Al5Cu3IrRu in Cm, monoclinic by r2SCAN -> volume of the conventional unit cell 282.1 Å³, number of atoms in the cell 20
Cu6Sn5 in C2/c, monoclinic by LAK -> volume of the conventional unit cell 831.6 Å³, number of formula units Z 4
Ba2GeSe5Tl2 in P2_1, monoclinic by r2SCAN -> volume of the conventional unit cell 700.8 Å³, number of formula units Z 2, volume per atom 35.04 Å³
ScHf2Zn3 in P4/mmm by PET-MAD-S 1.6 (machine-learned potential) -> volume of the conventional unit cell (6 atoms) 107.3 Å³, volume per atom 17.89 Å³
Bi2Mg2Yb in P-3m1, trigonal by r²SCAN+rVV10 -> volume of the conventional unit cell 146.1 Å³, number of formula units Z 1
CaCoF5 in Cm by r²SCAN+U -> volume of the conventional unit cell (14 atoms) 186.3 Å³, volume per atom 13.31 Å³
O8TaV3 in R-3, rhombohedral by PBEsol -> volume of the conventional unit cell (hexagonal axes, Z = 3) 337.0 Å³
VAu3 in Pm-3m by PBEsol -> volume of the conventional unit cell (4 atoms) 66.38 Å³